First-principles data

crystal & symmetry & system & functional & remark & result \\
\hline
InGa$_4$Sb$_5$ & #44 & - & DFT (r2SCAN) & - & calculated lowest direct bandgap 0.231 eV \\
Sc$_2$OsTl & #123 & - & DFT (r2SCAN) & - & wavelength of the reflectance dip 440 nm; dip reflectivity R$_{dip}$ 49 % \\
Sr$_2$Ni$_4$ZnSb$_3$ & #115 & - & DFT (r2SCAN) & - & Zn quadrupolar coupling magnitude 8.81 MHz; Zn NQR frequency ν$_{NQR}$ (highest line) 2.64 MHz \\
Al2AsP & P-4m2 & - & DFT (r2SCAN) & - & gravimetric heat capacity at constant volume (298 K) 0.530 kJ/(kg K) \\
Hg$_4$ZnSe$_5$ & #160 & - & r2SCANh & - & V/N 27.9 Å³ per atom \\
half-Heusler VRuSb & F-43m & interstitial H, in the growth that favours it most & r2SCAN with HSE06 band edges & further charges may be stable & formation energy at the VBM for charge state +1 0.68 eV; formation energy at the VBM for charge state -1 2.86 eV \\
Cu$_2$Ga$_2$TeS$_3$ & #5 & (001)-oriented surface, top layer S, then Ga, from the bulk band edges & hybrid DFT (HSE06) & - & VBM depth below vacuum 6.01 eV \\
YAl$_3$Ge$_3$ & #148 & - & DFT (r2SCAN) & - & ε$_2$ at 3 eV excluding the intraband (Drude) term 24; ε$_2$ at 5 eV excluding the intraband (Drude) term 12 \\
HfPd2Si & P63/mmc & - & PET-MAD-S 1.6 (machine-learned potential) & - & wavenumber of the lowest-lying optical phonon at the Brillouin zone centre (negative if imaginary) 93.66 cm⁻¹ \\
SnGeMnTe$_4$ & #8 & - & DFT (r2SCAN) & - & electronic DOS in a window of about ±0.4 eV centered on the Fermi energy 0.360 states/eV per atom; degree of spin polarisation around E$_F$ 11.10 %; highest phonon frequency at q = 0 for the cell used in the calculation 201.7 cm⁻¹; maximum spin magnetic moment on a single atom 4.236 μ_B; mixing enthalpy with respect to C2/m Sn$_2$MnTe$_4$ and C2/m Ge$_2$MnTe$_4$ 0.854 meV atom⁻¹ \\
SrZnOSe & #186 & - & r2SCAN+rVV10 & - & total magnetic moment per atom 0.00 μ_B/atom \\
Ca$_2$Zn$_4$B$_4$ON & #65 & - & BEEF-vdW & - & electronic DOS in a window of about ±0.4 eV centered on the Fermi energy 0.241 states/eV per atom \\